Simulation summary

## Sc4FeAl (space group C2/c, #15)
r2SCAN results
electronic DOS at the Fermi energy: 0.87 per eV per atom

## Zr3IrAu2Al3 (space group P-62m, #189)
r2SCAN results
electronic DOS at the Fermi energy: 0.46 per eV per atom

## LaFe2Al3 (space group Cmcm, #63)
r2SCAN results
electronic DOS at the Fermi energy: 0.57 per eV per atom

## Mg2Hf4CN (space group P-3m1, #164)
r2SCAN results
electronic DOS at the Fermi energy: 0.45 per eV per atom

## Hf2ZrNbN (space group P4/mmm, #123)
r2SCAN results
electronic DOS at the Fermi energy: 0.54 per eV per atom

## Ni2RhAu (space group P4/mmm, #123)
r2SCAN results
electronic DOS at the Fermi energy: 0.78 per eV per atom

## SrY6Te8 (space group Fm-3m, #225)
r²SCAN+rVV10 results
electronic DOS at the Fermi energy: 0.33 per eV per atom

## Ni10ZnP3 (space group P-3m1, #164)
r2SCAN results
electronic DOS at the Fermi energy: 0.46 per eV per atom

## AuZn6Ga12 (space group R-3)
r2SCAN results
electronic DOS at the Fermi energy: 0.27 per eV per atom

## Ir5B4 (space group P63/mmc, #194)
r2SCAN results
electronic DOS at the Fermi energy: 0.34 per eV per atom

## YCu3Zn2 (space group P6/mmm)
r2SCAN results
electronic DOS at the Fermi energy: 0.51 per eV per atom

## Sc4HfAl3 (space group P4/mmm, #123)
r2SCAN results
electronic DOS at the Fermi energy: 0.58 per eV per atom